First-principles data

- Sc-Mn-Co compound ScMnCo in Imma: r2SCAN E_hull 6 meV per atom, crystal binding energy relative to isolated atoms 4.23 eV atom⁻¹, N(EF) 0.56 per eV per atom, unrenormalized Sommerfeld coefficient γ0 3.99 mJ/(mol K²), mass per unit volume 5.85 g/cm³
- tin silicide (SnSi11) in Pmm2: r2SCAN minimum optical phonon frequency ω_min at the Γ point (imaginary modes negative) 76.20 cm⁻¹, mean coefficient of linear thermal expansion at room temperature 2.850 ppm/K, Grüneisen coefficient at a temperature of 300 K 0.487, heat capacity at room temperature under constant pressure 243.0 J/(mol K), standard entropy at 298.15 K 250.1 J/(mol K)
- barium strontium ruthenium oxide (Ba3SrRu2O9) in C2/c: r2SCAN vibrational entropy at 50 K 51 J/(mol K), vibrational entropy at 100 K 136 J/(mol K), vibrational entropy at 200 K 285 J/(mol K), vibrational entropy at 298 K 399 J/(mol K), vibrational entropy at 600 K 633 J/(mol K), vibrational entropy at 1000 K 818 J/(mol K)
- Li-Mg-Pb compound Li2MgPb in Fm-3m: r2SCAN E_hull 34 meV per atom, crystal binding energy relative to isolated atoms 2.23 eV atom⁻¹, N(EF) 0.22 per eV per atom, unrenormalized Sommerfeld coefficient γ0 2.04 mJ/(mol K²), mass per unit volume 5.26 g/cm³, E_form (SOC) -0.321 eV atom⁻¹
- La-Pd-Cu compound LaPd2Cu in Pnma: r2SCAN E_hull 21 meV per atom, crystal binding energy relative to isolated atoms 4.65 eV atom⁻¹, N(EF) 0.33 per eV per atom, unrenormalized Sommerfeld coefficient γ0 3.08 mJ/(mol K²), mass per unit volume 9.22 g/cm³
- Ba-Mg-Sn compound BaMg6Sn2 in P4/mmm: r2SCAN E_hull 28 meV per atom, crystal binding energy relative to isolated atoms 2.39 eV atom⁻¹, N(EF) 0.26 per eV per atom, unrenormalized Sommerfeld coefficient γ0 5.49 mJ/(mol K²), mass per unit volume 3.61 g/cm³, E_form (SOC) -0.296 eV atom⁻¹
- aluminum diboride (AlB2) in P6/mmm: r2SCAN vibrational entropy at 50 K 0.6 J/(mol K), vibrational entropy at 100 K 4.5 J/(mol K), vibrational entropy at 200 K 20.1 J/(mol K), vibrational entropy at 298 K 36.0 J/(mol K), vibrational entropy at 600 K 75.9 J/(mol K), vibrational entropy at 1000 K 110.7 J/(mol K); vs measured: standard entropy 34.73 J/(mol K) (298.15 K)
- LaGaSn in Cc: r2SCAN E_hull 28 meV per atom, crystal binding energy relative to isolated atoms 4.13 eV atom⁻¹, N(EF) 0.06 per eV per atom, unrenormalized Sommerfeld coefficient γ0 0.45 mJ/(mol K²), mass per unit volume 6.75 g/cm³, E_form (SOC) -0.786 eV atom⁻¹
- WMoTeSeS2 in P3m1: r2SCAN+rVV10 vibrational entropy at 50 K 13.8 J/(mol K), vibrational entropy at 100 K 47.4 J/(mol K), vibrational entropy at 200 K 114.0 J/(mol K), vibrational entropy at 298 K 164.4 J/(mol K), vibrational entropy at 600 K 262.8 J/(mol K), vibrational entropy at 1000 K 337.8 J/(mol K)
- chromium niobium tungsten nitride (Cr2NbWN4) in P3m1: PBEsol+DMFT γel 9.832 mJ/(mol K²)
- neodymium manganese germanide (NdMn6Ge6) in P6/mmm: r2SCAN E_hull 90 meV per atom, N(EF) 0.35 per eV per atom, unrenormalized Sommerfeld coefficient γ0 10.7 mJ/(mol K²), mass per unit volume 7.78 g/cm³, total moment (4f moments not included) 0.00 μB per formula unit
- strontium rhodium germanide (SrRhGe3) in I4mm: r2SCAN vibrational entropy at 50 K 20.0 J/(mol K), vibrational entropy at 100 K 66.0 J/(mol K), vibrational entropy at 200 K 137.5 J/(mol K), vibrational entropy at 298 K 184.0 J/(mol K), vibrational entropy at 600 K 269.0 J/(mol K), vibrational entropy at 1000 K 332.5 J/(mol K)
- beta-lead dioxide (PbO2): r2SCAN E_hull 0.0 meV per atom, crystal binding energy relative to isolated atoms 3.80 eV atom⁻¹, N(EF) 0.04 per eV per atom, unrenormalized Sommerfeld coefficient γ0 0.30 mJ/(mol K²), mass per unit volume 9.39 g/cm³, E_form (SOC) -0.877 eV atom⁻¹; vs measured: cohesive energy 970.7 kJ/mol (298.15 K, atomisation enthalpy at 298 K), density 9.4 g/cm³ (plattnerite (tetragonal)), formation enthalpy -277 kJ/mol, or -0.957 eV/atom (tetragonal)
- B20 RuGe: r2SCAN isochoric molar heat capacity at 50 K 9.8 J/(mol K), isochoric molar heat capacity at 100 K 27.8 J/(mol K), isochoric molar heat capacity at 200 K 42.0 J/(mol K), isochoric molar heat capacity at 298 K 46.2 J/(mol K), isochoric molar heat capacity at 600 K 49.0 J/(mol K), isochoric molar heat capacity at 1000 K 49.6 J/(mol K)
- Tb6Ni2Ga in Immm: r2SCAN E_hull 6 meV per atom, N(EF) 0.83 per eV per atom, unrenormalized Sommerfeld coefficient γ0 17.55 mJ/(mol K²), mass per unit volume 8.57 g/cm³
- La2CrPdAs2O2 in P-4m2: r2SCAN E_hull 0.0 meV per atom, crystal binding energy relative to isolated atoms 5.44 eV atom⁻¹, N(EF) 0.38 per eV per atom, unrenormalized Sommerfeld coefficient γ0 7.12 mJ/(mol K²), mass per unit volume 6.85 g/cm³
- Ca2AsI in R-3m: PBEsol minimum optical phonon frequency ω_min at the Γ point (imaginary modes negative) 62.19 cm⁻¹, mean coefficient of linear thermal expansion at room temperature 19.86 ppm/K, linear thermal expansion coefficient perpendicular to the c axis at room temperature 17.00 ppm/K, linear expansion coefficient α∥c at room temperature 25.58 ppm/K, Grüneisen coefficient at a temperature of 300 K 1.499, heat capacity at room temperature under constant pressure 98.44 J/(mol K)
- Ba-Ag-In compound BaAg2In2 in I4/mmm: r2SCAN E_hull 53 meV per atom, crystal binding energy relative to isolated atoms 2.86 eV atom⁻¹, N(EF) 0.56 per eV per atom, unrenormalized Sommerfeld coefficient γ0 6.55 mJ/(mol K²), mass per unit volume 7.16 g/cm³
- Ag-In-Bi compound AgIn8Bi2 in C2/m: r2SCAN E_hull 78 meV per atom, crystal binding energy relative to isolated atoms 2.39 eV atom⁻¹, N(EF) 0.43 per eV per atom, unrenormalized Sommerfeld coefficient γ0 11.1 mJ/(mol K²), mass per unit volume 7.91 g/cm³, E_form (SOC) 0.031 eV atom⁻¹
- manganese cobalt antimonide (Mn5Co6Sb) in Immm: r2SCAN E_hull 38 meV per atom, crystal binding energy relative to isolated atoms 4.06 eV atom⁻¹, N(EF) 0.58 per eV per atom, unrenormalized Sommerfeld coefficient γ0 16.4 mJ/(mol K²), mass per unit volume 8.59 g/cm³, E_form (SOC) -0.142 eV atom⁻¹
- iron(II) sulfite (FeSO3) in R-3: r2SCAN+U vibrational entropy at 50 K 6.0 J/(mol K), vibrational entropy at 100 K 24.5 J/(mol K), vibrational entropy at 200 K 64.0 J/(mol K), vibrational entropy at 298 K 96.0 J/(mol K), vibrational entropy at 600 K 167.0 J/(mol K), vibrational entropy at 1000 K 226.5 J/(mol K)
- Ti-V-Mo compound TiV2Mo2 in Cmcm: r2SCAN E_hull 45 meV per atom, crystal binding energy relative to isolated atoms 5.13 eV atom⁻¹, N(EF) 0.99 per eV per atom, unrenormalized Sommerfeld coefficient γ0 11.70 mJ/(mol K²), mass per unit volume 7.71 g/cm³
- nickel platinum telluride (NiPt3Te8) in C2/m: r2SCAN+rVV10 E_hull 5 meV per atom, crystal binding energy relative to isolated atoms 3.99 eV atom⁻¹, N(EF) 0.36 per eV per atom, unrenormalized Sommerfeld coefficient γ0 10.2 mJ/(mol K²), mass per unit volume 9.45 g/cm³, E_form (SOC) -0.356 eV atom⁻¹
- La4AlGe3 in Pmm2: r2SCAN E_hull 64 meV per atom, crystal binding energy relative to isolated atoms 4.71 eV atom⁻¹, N(EF) 0.53 per eV per atom, unrenormalized Sommerfeld coefficient γ0 10.00 mJ/(mol K²), mass per unit volume 6.01 g/cm³
- lanthanum nickel nitride (LaNiN) in P42/mmc: r2SCAN E_hull 89 meV per atom, crystal binding energy relative to isolated atoms 5.41 eV atom⁻¹, N(EF) 0.33 per eV per atom, unrenormalized Sommerfeld coefficient γ0 2.31 mJ/(mol K²), mass per unit volume 7.12 g/cm³
- In-Sn-Bi compound In6SnBi2 in Amm2: r2SCAN+rVV10 E_hull 65 meV per atom, crystal binding energy relative to isolated atoms 2.67 eV atom⁻¹, N(EF) 0.41 per eV per atom, unrenormalized Sommerfeld coefficient γ0 8.64 mJ/(mol K²), mass per unit volume 7.81 g/cm³, E_form (SOC) 0.050 eV atom⁻¹
- scandium iron germanide (ScFe6Ge4) in R-3m, (0001) surface plane, 19.6 Å thin film: PBEsol+DMFT (remark: not the ground state) γel 311.5 mJ/(mol K²)
- SrYZn2Ga2 in P-3m1: r2SCAN E_hull 0.0 meV per atom, crystal binding energy relative to isolated atoms 2.99 eV atom⁻¹, N(EF) 0.38 per eV per atom, unrenormalized Sommerfeld coefficient γ0 5.40 mJ/(mol K²), mass per unit volume 5.53 g/cm³
- La2Sc2Ge2C in I4/mmm: r2SCAN E_hull 0.0 meV per atom, crystal binding energy relative to isolated atoms 5.45 eV atom⁻¹, N(EF) 0.09 per eV per atom, unrenormalized Sommerfeld coefficient γ0 1.40 mJ/(mol K²), mass per unit volume 5.39 g/cm³
- La2RhCuAs2O2 in P-4m2: r2SCAN isochoric molar heat capacity at 50 K 59.2 J/(mol K), isochoric molar heat capacity at 100 K 116.8 J/(mol K), isochoric molar heat capacity at 200 K 165.6 J/(mol K), isochoric molar heat capacity at 298 K 182.4 J/(mol K), isochoric molar heat capacity at 600 K 195.2 J/(mol K), isochoric molar heat capacity at 1000 K 197.6 J/(mol K)
- Sc2Ti5Ge2N10 in P-3m1: r2SCAN+rVV10, harmonic, at constant volume molar heat capacity at constant volume at 298 K (harmonic, r²SCAN) 336 J/(mol K)
- Ba3AlS4Br in Pnma: r2SCAN+rVV10 isochoric molar heat capacity at 50 K 86.4 J/(mol K), isochoric molar heat capacity at 100 K 148.5 J/(mol K), isochoric molar heat capacity at 200 K 191.7 J/(mol K), isochoric molar heat capacity at 298 K 207.0 J/(mol K), isochoric molar heat capacity at 600 K 219.6 J/(mol K), isochoric molar heat capacity at 1000 K 222.3 J/(mol K)